Within r²SCAN, Ni2Ir2Cu (space group P-1) is found to have a formation energy relative to the convex hull of 58 meV atom⁻¹, a cohesive energy of 5.45 eV per atom, a density of states at the Fermi level of 1.00 per eV per atom, a bare Sommerfeld coefficient of 11.75 mJ/(mol K²), a ρ<sub>calc</sub> of 15.3 g/cc and a formation enthalpy with spin-orbit coupling of 0.028 eV per atom.
Zr3IrC (space group Cmcm) was studied in r²SCAN, where its formation energy relative to the convex hull equals 39 meV atom⁻¹, its cohesive energy equals 7.20 eV per atom, its density of states at the Fermi level equals 0.77 per eV per atom, its bare Sommerfeld coefficient equals 9.10 mJ/(mol K²), its ρ<sub>calc</sub> equals 9.10 g/cc and its formation enthalpy with spin-orbit coupling equals -0.838 eV per atom.
orthorhombic Y<sub>4</sub>AlSi<sub>3</sub> (space group Pmm2) was studied in r²SCAN, where its formation energy relative to the convex hull equals 8 meV atom⁻¹, its cohesive energy equals 5.07 eV per atom, its density of states at the Fermi level equals 0.57 per eV per atom, its bare Sommerfeld coefficient equals 10.80 mJ/(mol K²) and its ρ<sub>calc</sub> equals 4.29 g/cc.
orthorhombic GaBr<sub>2</sub> (space group Pnna) was studied in r2SCAN+rVV10, where its 50 K vibrational entropy equals 1.44 k_B per atom, its 100 K vibrational entropy equals 2.89 k_B per atom, its 200 K vibrational entropy equals 4.70 k_B per atom, its 298 K vibrational entropy equals 5.85 k_B per atom, its 600 K vibrational entropy equals 7.90 k_B per atom and its 1000 K vibrational entropy equals 9.43 k_B per atom.
monoclinic NiRh<sub>3</sub>Zn<sub>6</sub> (space group P2<sub>1</sub>/m) was studied in r²SCAN, where its formation energy relative to the convex hull equals 35 meV atom⁻¹, its cohesive energy equals 3.35 eV per atom, its density of states at the Fermi level equals 0.30 per eV per atom, its bare Sommerfeld coefficient equals 7.0 mJ/(mol K²) and its ρ<sub>calc</sub> equals 9.67 g/cc.
Within r²SCAN, ZrAu6Al (space group C2/m) is found to have a formation energy relative to the convex hull of 57 meV atom⁻¹, a cohesive energy of 4.08 eV per atom, a density of states at the Fermi level of 0.25 per eV per atom, a bare Sommerfeld coefficient of 4.64 mJ/(mol K²), a ρ<sub>calc</sub> of 15.39 g/cc and a formation enthalpy with spin-orbit coupling of -0.374 eV per atom.
Within r²SCAN, a-Mo<sub>58</sub>Ti<sub>16</sub>Nb<sub>12</sub>P<sub>14</sub> (remark: a learned potential made the glass) is found to have a density of states at the Fermi level of 0.74 per eV per atom and a γ<sub>band</sub> of 2.0 ×10⁻⁴ k_B/K per atom.
Within PET-OMAD-S (machine-learned potential), trigonal MgCd<sub>2</sub>O<sub>3</sub> (space group P-3m1) is found to have a lowest zone-centre optic mode frequency (negative when imaginary) of 93.28 cm^-1, a linear CTE α<sub>avg</sub> (300 K) of 14.69 10⁻⁶/K, an α<sub>⊥c</sub>(300 K) of 18.52 10⁻⁶/K, a linear thermal expansion coefficient parallel to the c axis at 300 K of 7.020 10⁻⁶/K, a Grüneisen constant γ at 300 K of 2.077 and a constant-pressure heat capacity (Cp) at 300 K of 132.48 J/(mol K).
Within r2SCAN+rVV10, orthorhombic Ta<sub>4</sub>CTe<sub>8</sub> (space group Pbam) is found to have a formation energy relative to the convex hull of 0.0 meV atom⁻¹, a cohesive energy of 5.15 eV per atom, a density of states at the Fermi level of 0.33 per eV per atom, a bare Sommerfeld coefficient of 10.1 mJ/(mol K²), a ρ<sub>calc</sub> of 8.67 g/cc and a formation enthalpy with spin-orbit coupling of -0.444 eV per atom.
Within PBEsol+DMFT, monoclinic CoFe (space group C2/m) (-1.5% (001) biaxial strain) is found to have a Sommerfeld coefficient γ of 13.126 mJ/(mol K²).
Within PBEsol+DMFT, Fe3GaC2 (space group P63/mmc) is found to have a Sommerfeld coefficient γ of 46.764 mJ/(mol K²).
Within r²SCAN, tetragonal SrPtZn (space group P4/nmm) is found to have a formation energy relative to the convex hull of 26 meV atom⁻¹, a cohesive energy of 3.74 eV per atom, a density of states at the Fermi level of 0.23 per eV per atom, a bare Sommerfeld coefficient of 1.65 mJ/(mol K²), a ρ<sub>calc</sub> of 8.44 g/cc and a formation enthalpy with spin-orbit coupling of -0.720 eV per atom.
Within r²SCAN, rhombohedral ZnInF<sub>6</sub> (space group R-3) is found to have a 100 K vibrational entropy of 64.8 J/(mol K), a 200 K vibrational entropy of 148.8 J/(mol K), a 298 K vibrational entropy of 213.6 J/(mol K), a 600 K vibrational entropy of 342.4 J/(mol K) and a 1000 K vibrational entropy of 442.4 J/(mol K).
Within r²SCAN, Mg3Rh2Ga7 (space group C2/c) is found to have a formation energy relative to the convex hull of 0.0 meV atom⁻¹, a cohesive energy of 3.42 eV per atom, a density of states at the Fermi level of 0.30 per eV per atom, a bare Sommerfeld coefficient of 8.4 mJ/(mol K²) and a ρ<sub>calc</sub> of 6.14 g/cc.
Within r²SCAN, monoclinic PdAu<sub>6</sub>In<sub>2</sub> (space group C2/m) is found to have a formation energy relative to the convex hull of 15 meV atom⁻¹, a cohesive energy of 3.46 eV per atom, a density of states at the Fermi level of 0.28 per eV per atom, a bare Sommerfeld coefficient of 5.94 mJ/(mol K²), a ρ<sub>calc</sub> of 15.61 g/cc and a formation enthalpy with spin-orbit coupling of -0.186 eV per atom.
Within r²SCAN, cubic Nb<sub>6</sub>MnSn (space group Pm-3) is found to have a formation energy relative to the convex hull of 14 meV atom⁻¹, a cohesive energy of 5.74 eV per atom, a density of states at the Fermi level of 0.90 per eV per atom, a bare Sommerfeld coefficient of 16.88 mJ/(mol K²), a ρ<sub>calc</sub> of 8.45 g/cc and a formation enthalpy with spin-orbit coupling of -0.107 eV per atom.
orthorhombic ordered Ga<sub>0.6</sub>Al<sub>0.4</sub> (space group Fdd2) was studied in r²SCAN, where its formation energy relative to the convex hull equals 121 meV atom⁻¹, its cohesive energy equals 3.02 eV per atom, its density of states at the Fermi level equals 0.36 per eV per atom, its bare Sommerfeld coefficient equals 0.85 mJ/(mol K²) and its ρ<sub>calc</sub> equals 5.01 g/cc.
Within PBEsol+DMFT, orthorhombic TiW<sub>2</sub>TaSi<sub>4</sub> (space group Pmm2) is found to have a Sommerfeld coefficient γ of 7.552 mJ/(mol K²).
VPSe (space group Immm) (+1.5% biaxial strain in the (001) plane) was studied in PBEsol+DMFT, where its Sommerfeld coefficient γ equals 13.833 mJ/(mol K²).
Within r²SCAN, cubic BaRh<sub>4</sub>As<sub>12</sub> (space group Im-3) is found to have a formation energy relative to the convex hull of 39 meV atom⁻¹, a cohesive energy of 4.00 eV per atom, a density of states at the Fermi level of 0.45 per eV per atom, a bare Sommerfeld coefficient of 17.9 mJ/(mol K²) and a ρ<sub>calc</sub> of 7.49 g/cc.
Ni3Al9Si (space group P63/mmc) was studied in r²SCAN, where its formation energy relative to the convex hull equals 75 meV atom⁻¹, its cohesive energy equals 4.23 eV per atom, its density of states at the Fermi level equals 0.36 per eV per atom, its bare Sommerfeld coefficient equals 10.9 mJ/(mol K²) and its ρ<sub>calc</sub> equals 4.13 g/cc.
Within r²SCAN, monoclinic Cu<sub>3</sub>(P<sub>2</sub>O<sub>7</sub>)<sub>2</sub> (space group P2<sub>1</sub>/c) is found to have a formation energy relative to the convex hull of 57 meV atom⁻¹, a cohesive energy of 4.83 eV per atom, a density of states at the Fermi level of 0.12 per eV per atom, a bare Sommerfeld coefficient of 5.9 mJ/(mol K²) and a ρ<sub>calc</sub> of 3.47 g/cc.
Within r²SCAN, tetragonal Ag<sub>5</sub>ZnGa<sub>8</sub> (space group I-4) is found to have a formation energy relative to the convex hull of 108 meV atom⁻¹, a cohesive energy of 2.66 eV per atom, a density of states at the Fermi level of 0.35 per eV per atom, a bare Sommerfeld coefficient of 11.5 mJ/(mol K²) and a ρ<sub>calc</sub> of 7.59 g/cc.
Within r²SCAN, apatite-type Ba<sub>5</sub>Os<sub>3</sub>O<sub>15</sub>Cl is found to have a C<sub>V</sub> at 50 K of 151 J/(mol K), a C<sub>V</sub> at 100 K of 274 J/(mol K), a C<sub>V</sub> at 200 K of 401 J/(mol K), a C<sub>V</sub> at 298 K of 473 J/(mol K), a C<sub>V</sub> at 600 K of 557 J/(mol K) and a C<sub>V</sub> at 1000 K of 581 J/(mol K).
Within r²SCAN, CaRuRhSi2 (space group I-4m2) is found to have a formation energy relative to the convex hull of 0.0 meV atom⁻¹, a cohesive energy of 5.56 eV per atom, a density of states at the Fermi level of 0.47 per eV per atom, a bare Sommerfeld coefficient of 5.50 mJ/(mol K²) and a ρ<sub>calc</sub> of 5.96 g/cc.
orthorhombic YSc<sub>2</sub>Rh (space group Cmcm) was studied in r²SCAN, where its formation energy relative to the convex hull equals 37 meV atom⁻¹, its cohesive energy equals 4.92 eV per atom, its density of states at the Fermi level equals 1.06 per eV per atom, its bare Sommerfeld coefficient equals 10.00 mJ/(mol K²) and its ρ<sub>calc</sub> equals 5.04 g/cc.
tetragonal BaMgGa<sub>3</sub> (space group I-4m2) was studied in r²SCAN, where its formation energy relative to the convex hull equals 0.0 meV atom⁻¹, its cohesive energy equals 2.91 eV per atom, its density of states at the Fermi level equals 0.37 per eV per atom, its bare Sommerfeld coefficient equals 4.30 mJ/(mol K²) and its ρ<sub>calc</sub> equals 5.20 g/cc.
orthorhombic Sr<sub>2</sub>PtGa<sub>3</sub> (space group Pmm2) was studied in r²SCAN, where its formation energy relative to the convex hull equals 41 meV atom⁻¹, its cohesive energy equals 3.68 eV per atom, its density of states at the Fermi level equals 0.54 per eV per atom, its bare Sommerfeld coefficient equals 7.56 mJ/(mol K²), its ρ<sub>calc</sub> equals 6.45 g/cc and its formation enthalpy with spin-orbit coupling equals -0.709 eV per atom.
Within PBEsol+DMFT, trigonal CaRh<sub>2</sub>O<sub>6</sub> (space group P-31m) is found to have a Sommerfeld coefficient γ of 33.579 mJ/(mol K²).
ZrCuSn2 (space group P4/nmm) was studied in r²SCAN, where its formation energy relative to the convex hull equals 0.0 meV atom⁻¹, its cohesive energy equals 4.36 eV per atom, its density of states at the Fermi level equals 0.49 per eV per atom, its bare Sommerfeld coefficient equals 4.60 mJ/(mol K²), its ρ<sub>calc</sub> equals 8.11 g/cc and its formation enthalpy with spin-orbit coupling equals -0.332 eV per atom.
CoZn3 (space group P63/mmc) was studied in r²SCAN, where its formation energy relative to the convex hull equals 58 meV atom⁻¹, its cohesive energy equals 2.29 eV per atom, its density of states at the Fermi level equals 0.40 per eV per atom, its bare Sommerfeld coefficient equals 3.76 mJ/(mol K²) and its ρ<sub>calc</sub> equals 8.27 g/cc.
stoichiometric Cu<sub>5</sub>Zn<sub>8</sub> was studied in r²SCAN, where its (V<sub>compound</sub> − V<sub>elements</sub>)/V<sub>elements</sub> equals -3.48 %, its heat of formation (ΔH<sub>form</sub>) equals -156 kJ/mol and its signed distance to the convex hull of competing phases (negative if stable) equals -52 kJ/mol.